When ZnTe (100)/cubic CdS (100), coincidence cell 2 is calculated with r²SCAN+rVV10, the ideal work of adhesion is 1.90 J/m², the minimum distance across the interface is 2.34 angstrom and the interface dipole is -0.28 eV. When O on the S site in rhombohedral Hf1 S2 in R-3m (growth environment most conducive to this defect, lattice site 6c (0, 0, 0.21)) is calculated with r²SCAN+rVV10 with HSE06 band edges, the formation energy E$_f$ of the defect with charge 0 for a Fermi level at the top of the valence band is 0.56 eV.